First-principles data

| Crystal | Symmetry | Theory | Result |
|---|---|---|---|
| monoclinic Ho(SeO3)F | P21/c | r2SCAN meta-GGA | 11 component of the elastic stiffness tensor in Voigt notation 226 GPa; 12 component of the elastic stiffness tensor in Voigt notation 36.0 GPa; 13 component of the elastic stiffness tensor in Voigt notation 32.7 GPa; 22 component of the elastic stiffness tensor in Voigt notation 129 GPa; 23 component of the elastic stiffness tensor in Voigt notation 34.6 GPa; 33 component of the elastic stiffness tensor in Voigt notation 141 GPa |
| monoclinic copper chromium thiophosphate | P21/c | r²SCAN+rVV10 | 44 component of the elastic stiffness tensor in Voigt notation 9.3 GPa; 55 component of the elastic stiffness tensor in Voigt notation 8.8 GPa; 66 component of the elastic stiffness tensor in Voigt notation 45.3 GPa; 15 component of the elastic stiffness tensor in Voigt notation 0.2 GPa; 25 component of the elastic stiffness tensor in Voigt notation -1.2 GPa; 35 component of the elastic stiffness tensor in Voigt notation -0.7 GPa |
| chalcopyrite CdSiSb2 | - | r²SCAN+rVV10 | 11 component of the elastic stiffness tensor in Voigt notation 79.1 GPa; 12 component of the elastic stiffness tensor in Voigt notation 40.3 GPa; 13 component of the elastic stiffness tensor in Voigt notation 43.1 GPa; 33 component of the elastic stiffness tensor in Voigt notation 70.9 GPa; 44 component of the elastic stiffness tensor in Voigt notation 35.1 GPa; 66 component of the elastic stiffness tensor in Voigt notation 32.8 GPa |
| orthorhombic Sr2SnS3F2 | Pnma | r2SCAN meta-GGA | 11 component of the elastic stiffness tensor in Voigt notation 93.8 GPa; 12 component of the elastic stiffness tensor in Voigt notation 38.7 GPa; 13 component of the elastic stiffness tensor in Voigt notation 22.8 GPa; 22 component of the elastic stiffness tensor in Voigt notation 92.8 GPa; 23 component of the elastic stiffness tensor in Voigt notation 37.1 GPa; 33 component of the elastic stiffness tensor in Voigt notation 75.4 GPa |
| monoclinic tungstic oxide | P21/c | r2SCAN meta-GGA | 44 component of the elastic stiffness tensor in Voigt notation 52.5 GPa; 55 component of the elastic stiffness tensor in Voigt notation 58.0 GPa; 66 component of the elastic stiffness tensor in Voigt notation 48.9 GPa; 15 component of the elastic stiffness tensor in Voigt notation -28.3 GPa; 25 component of the elastic stiffness tensor in Voigt notation -25.1 GPa; 35 component of the elastic stiffness tensor in Voigt notation -13.6 GPa |
| tetragonal Sr2MgCu3Sn4 | P-4m2 | r2SCAN meta-GGA | 11 component of the elastic stiffness tensor in Voigt notation 92.3 GPa; 12 component of the elastic stiffness tensor in Voigt notation 32.2 GPa; 13 component of the elastic stiffness tensor in Voigt notation 47.7 GPa; 33 component of the elastic stiffness tensor in Voigt notation 92.1 GPa; 44 component of the elastic stiffness tensor in Voigt notation 32.9 GPa; 66 component of the elastic stiffness tensor in Voigt notation 32.5 GPa |
| monoclinic CeO(SeO4) | C2/c | r2SCAN meta-GGA | 44 component of the elastic stiffness tensor in Voigt notation 13.1 GPa; 55 component of the elastic stiffness tensor in Voigt notation 58.0 GPa; 66 component of the elastic stiffness tensor in Voigt notation 13.9 GPa; 15 component of the elastic stiffness tensor in Voigt notation 29.0 GPa; 25 component of the elastic stiffness tensor in Voigt notation 2.3 GPa; 35 component of the elastic stiffness tensor in Voigt notation -31.2 GPa |
| orthorhombic NiIrSi2 | Pmc21 | r2SCAN meta-GGA | 11 component of the elastic stiffness tensor in Voigt notation 213 GPa; 12 component of the elastic stiffness tensor in Voigt notation 177 GPa; 13 component of the elastic stiffness tensor in Voigt notation 174 GPa; 22 component of the elastic stiffness tensor in Voigt notation 321 GPa; 23 component of the elastic stiffness tensor in Voigt notation 107 GPa; 33 component of the elastic stiffness tensor in Voigt notation 396 GPa |
| orthorhombic ZnNiSiO4 | Cmcm | r²SCAN+U | 11 component of the elastic stiffness tensor in Voigt notation 265 GPa; 12 component of the elastic stiffness tensor in Voigt notation 86.2 GPa; 13 component of the elastic stiffness tensor in Voigt notation 73.9 GPa; 22 component of the elastic stiffness tensor in Voigt notation 321 GPa; 23 component of the elastic stiffness tensor in Voigt notation 161 GPa; 33 component of the elastic stiffness tensor in Voigt notation 365 GPa |
| pilsenite (Bi4Te3) | R-3m | r²SCAN+rVV10 | 11 component of the elastic stiffness tensor in Voigt notation 78.1 GPa; 12 component of the elastic stiffness tensor in Voigt notation 20.4 GPa; 13 component of the elastic stiffness tensor in Voigt notation 25.8 GPa; 33 component of the elastic stiffness tensor in Voigt notation 41.3 GPa; 44 component of the elastic stiffness tensor in Voigt notation 30.2 GPa; 14 component of the elastic stiffness tensor in Voigt notation 16.6 GPa |
| monoclinic C10H9BrClNO2 | P21 | r²SCAN+rVV10 | 11 component of the elastic stiffness tensor in Voigt notation 26.0 GPa; 12 component of the elastic stiffness tensor in Voigt notation 9.2 GPa; 13 component of the elastic stiffness tensor in Voigt notation 12.6 GPa; 22 component of the elastic stiffness tensor in Voigt notation 23.4 GPa; 23 component of the elastic stiffness tensor in Voigt notation 11.6 GPa; 33 component of the elastic stiffness tensor in Voigt notation 28.5 GPa |
| orthorhombic MnRh2Al8 | Immm | r2SCAN meta-GGA | 11 component of the elastic stiffness tensor in Voigt notation 235 GPa; 12 component of the elastic stiffness tensor in Voigt notation 81.8 GPa; 13 component of the elastic stiffness tensor in Voigt notation 117 GPa; 22 component of the elastic stiffness tensor in Voigt notation 175 GPa; 23 component of the elastic stiffness tensor in Voigt notation 106 GPa; 33 component of the elastic stiffness tensor in Voigt notation 170 GPa |